compound & space group & case & functional & direction-averaged hole mass from HSE06 [m0] \\
\hline
aluminum selenide (Al$_2$Se$_3$) & No. 9 & carriers: holes & HSE06 with spin-orbit coupling where it matters, averaged at 300 K, over all directions & 1.49 \\